First-principles data

La3Ni4Si4 in I4mm
functional: r2SCAN
cell volume V: 403.7 Å³
number of formula units Z: 2
volume per atom: 18.35 Å³

CuSn2 in Pnnm
functional: PBEsol
cell volume V: 130.4 Å³
number of atoms in the cell: 6
volume per atom: 21.74 Å³

RbCrO2 in P63/mmc
functional: r2SCAN
cell volume V: 103.6 Å³
number of atoms in the cell: 8

KAgMgSeS in P-1
functional: r2SCAN
cell volume V (10 atoms): 270.7 Å³

CI4 in C2/c
functional: PET-OMat-S+D3(BJ) (machine-learned potential)
cell volume V: 733.3 Å³
number of formula units Z: 4

PdRuCo4Pt2 in P2/m
functional: PBEsol
cell volume V (8 atoms): 101.8 Å³

RbCrSe2O8 in P-3
functional: PBEsol
cell volume V: 182.9 Å³
number of atoms in the cell: 12

theta-TaN
functional: MACE-MPA-0 (machine-learned potential)
cell volume V (Z = 1): 21.71 Å³
volume per atom: 10.86 Å³

HgAs2 in P-3m1
functional: r2SCAN+rVV10
cell volume V: 80.64 Å³
number of atoms in the cell: 3

Hf2TiTe6 in P-3m1
functional: rev-vdW-DF2
cell volume V: 257.5 Å³
number of formula units Z: 1

La4CuMn3P3O4Te in Pmm2
functional: r2SCAN
cell volume V: 303.0 Å³
number of formula units Z: 1
volume per atom: 18.94 Å³

V2OBr4 in C2/m
functional: r2SCAN+U+rVV10
cell volume V: 329.0 Å³
number of atoms in the cell: 14

Ti5Os4Be in P4/mmm
functional: r2SCAN
cell volume V: 142.5 Å³
number of formula units Z: 1
volume per atom: 14.25 Å³

HfSnTe4 in Imma
functional: PBEsol
cell volume V: 747.5 Å³
number of atoms in the cell: 24

Li3LaSb2 in P-3m1
functional: r2SCAN
cell volume V: 139.5 Å³
number of formula units Z: 1

PtCuAgSb in F-43m
functional: HSE06
cell volume V: 271.3 Å³
number of formula units Z: 4
volume per atom: 16.96 Å³

Li2BaZnAs2 in C2/m
functional: PBE
cell volume V (Z = 4): 531.8 Å³
volume per atom: 22.16 Å³

ZnIn2O4 in Pnma
functional: PBEsol
cell volume V (Z = 4): 360.7 Å³

MnFeCo3Pd3 in C2/m
functional: PBEsol
cell volume V: 201.1 Å³
number of formula units Z: 2
volume per atom: 12.57 Å³

SnSi2Ge3 in I-4m2
functional: PBEsol
cell volume V: 282.9 Å³
number of atoms in the cell: 12

CsAg4Sb2 in Cmmm
functional: r2SCAN
cell volume V: 400.3 Å³
number of formula units Z: 2

CdHgSTe in Pmm2
functional: MS0
cell volume V: 120.3 Å³
number of formula units Z: 1
volume per atom: 30.07 Å³

TiZn3 in P63/mmc
functional: r2SCAN
cell volume V: 115.3 Å³
number of formula units Z: 2

Zr2B in R-3m
functional: r2SCAN
cell volume V (hexagonal axes): 306.4 Å³
number of atoms in the cell: 18

ThGeTe in I4/mmm
functional: PET-MAD-S 1.6 (machine-learned potential)
cell volume V: 327.7 Å³
number of formula units Z: 4
volume per atom: 27.31 Å³

BiInWSe5 in P-1
functional: r2SCAN+rVV10
cell volume V: 1606 Å³
number of atoms in the cell: 64
volume per atom: 25.09 Å³

AcCmZr2O7 in Imma
functional: r2SCAN
cell volume V: 637.6 Å³
number of atoms in the cell: 44

TiMnFeGe in F-43m
functional: r2SCAN
cell volume V: 218.6 Å³
number of formula units Z: 4

WPtAl in P4/nmm
functional: LDA
cell volume V (6 atoms): 89.33 Å³

Ca2SnSe4 in Cmmm
functional: SevenNet-l3i5 (machine-learned potential)
cell volume V (14 atoms): 408.6 Å³

Ca3As2P in P-62m
functional: SevenNet-0 (machine-learned potential)
cell volume V (Z = 2): 313.1 Å³

hexagonal WC in P-6m2
functional: PBE
cell volume V: 21.10 Å³
number of formula units Z: 1